DFT results

formula	space group	functional	remark	net moment per formula unit [μB]
ScMnPb	No. 129	DFT (r2SCAN)	another spin order may be lower	3.84
MnFeCo6	P4/mmm	DFT (PBE)	-	11.28
Cs$_{2}$Pd$_{3}$PtSe$_{6}$	No. 166	DFT (r2SCAN)	-	0.00
Cu$_{2}$HgGeTeS$_{3}$	No. 8	DFT (r2SCAN)	-	0.00
Ti$_{2}$Te$_{3}$	No. 166	rev-vdW-DF2	another spin order may be lower	1.46
RbAgFe$_{2}$Cl$_{8}$	No. 12	r2SCAN+U+rVV10	-	0.00
MgHf$_{4}$C$_{3}$N$_{2}$	No. 166	DFT (r2SCAN)	-	0.00
Cu$_{5}$Zn$_{4}$Te$_{3}$O$_{18}$	No. 15	DFT (r2SCAN)	-	0.00
EuTi4O9	Pmmn	PBE+U	another spin order may be lower	7.0
LiMn$_{2}$O$_{3}$F	No. 62	DFT (r2SCAN)	another spin order may be lower	8.00
Li$_{2}$FeO$_{3}$	No. 12	vdW-DF	other calculations of this phase find no net moment	2.00
ThTiO$_{4}$	No. 88	DFT (r2SCAN)	-	0.00
Y$_{4}$Sb$_{3}$Te$_{5}$	No. 115	r2SCAN+rVV10	-	0.00
Fe2CoGa	F-43m	DFT (r2SCAN)	-	6.38
Hf$_{2}$CoPd$_{3}$Si$_{4}$	No. 21	DFT (PBE)	another spin order may be lower	0.84
CuCrF$_{6}$	No. 148	r2SCANh	-	1.00
HfW4C5	R3m	DFT (r2SCAN)	-	0.00
Fe$_{4}$Ni	No. 139	revPBE	another spin order may be lower	11.30
NiPt$_{2}$	No. 225	DFT (PBEsol)	another spin order may be lower	1.61
K$_{2}$Ga$_{4}$O$_{7}$	No. 162	DFT (r2SCAN)	-	0.00
VMnSe$_{2}$	No. 115	DFT (LDA)	-	0.00
Sr$_{3}$NbRu$_{2}$O$_{9}$	No. 65	DFT (LDA)	another spin order may be lower	1.66
LiMg$_{2}$CoMn$_{2}$O$_{8}$	No. 96	r2SCAN+U	-	6.00
CoNi$_{2}$Rh	No. 119	DFT (r2SCAN)	-	4.53
MnTi$_{7}$S$_{24}$	No. 1	r2SCAN+rVV10	the magnetic order is undecided	3.00
AlTe	No. 164	r2SCAN+rVV10	-	0.00
monoclinic AlPtBiSe₄	Cm	r2SCAN+rVV10	-	0.00
Nd$_{2}$Zn$_{2}$Te	No. 166	DFT (r2SCAN)	4f moments left out	0.00
Mn4FeAl5	P4/mmm	PBEsol+SOC	other calculations of this phase find no net moment	8.62
CaBiOCl3	Cmmm	r2SCAN+rVV10	-	0.00
YMgPdSn	No. 216	DFT (r2SCAN)	-	0.00
ZrVI$_{6}$	No. 162	r2SCAN+D4	-	0.00